Computed values

Mg3Cd3S4Se2 (C2/m, monoclinic) / HSE06 / cell volume 477.1 Å³ / number of atoms in the cell 24
Th2PoO6 (Imm2, orthorhombic) / r2SCAN / cell volume (Z = 2) 259.4 Å³ / volume per atom 14.41 Å³
211 MAX phase AlTi2C / PBEsol / cell volume (Z = 2) 109.0 Å³
AlCu4Ce (Cmmm, orthorhombic) / PBEsol / cell volume (12 atoms) 182.2 Å³
CsCl-type RhHo / rev-vdW-DF2 / cell volume (2 atoms) 38.60 Å³
Cd3I4BrCl (Pmmn, orthorhombic) / r2SCAN+rVV10 / cell volume (Z = 2) 593.6 Å³
Pt3Se4Te2 (P3m1, trigonal) / rVV10 / cell volume (9 atoms) 208.9 Å³ / volume per atom 23.21 Å³
tetragonal LaC2 (I4/mmm) / HSE06 / cell volume 101.7 Å³ / number of atoms in the cell 6
AsNO (P32) / MS1 / cell volume (9 atoms) 121.7 Å³
AgSrSb (P-6m2, hexagonal) / LDA / cell volume 81.27 Å³ / number of formula units Z 1
CoTi3Se6S2 (C2/m) / r2SCAN+rVV10 / cell volume 490.6 Å³ / number of atoms in the cell 24
Cu4BeS5 (R3m, rhombohedral) / r2SCAN / cell volume (hexagonal axes, Z = 3) 500.0 Å³ / volume per atom 16.67 Å³
GaCuNiLa (R3m, rhombohedral) / PET-OMat-S (machine-learned potential) / cell volume (hexagonal axes) 229.4 Å³ / number of formula units Z 3
HfNb2VC4 (R3m) / r2SCAN / cell volume (hexagonal axes, 24 atoms) 263.1 Å³
InAu6 (C2/m, monoclinic) / HISS / cell volume (Z = 2) 251.1 Å³
PdLi2H2 (Fmmm, orthorhombic) / PET-MAD-S 1.6 (machine-learned potential) / cell volume 195.8 Å³ / number of atoms in the cell 20 / volume per atom 9.789 Å³
Hf2CoPt3Si4 (C222) / PBE / cell volume (20 atoms) 308.4 Å³ / volume per atom 15.42 Å³
Al2NiNb (I-4m2, tetragonal) / PBEsol / cell volume 115.2 Å³ / number of formula units Z 2
CaB2C2 (I4/mcm, tetragonal) / HSE06 / cell volume 211.3 Å³ / number of atoms in the cell 20
Al3Mn (I4/mmm, tetragonal) / r2SCAN / cell volume 115.0 Å³ / number of formula units Z 2 / volume per atom 14.37 Å³
VCuLiF7 (C2/c, monoclinic) / r2SCAN+U / cell volume (40 atoms) 533.2 Å³ / volume per atom 13.33 Å³
BaMo2O6 (Pnma) / r2SCAN / cell volume 941.8 Å³ / number of atoms in the cell 72
Cd2Sn2ZnSe5 (R3m) / LDA / cell volume (hexagonal axes) 865.6 Å³ / number of atoms in the cell 30
VNaS2 (C2/m, monoclinic) / PBEsol / cell volume (Z = 2) 136.2 Å³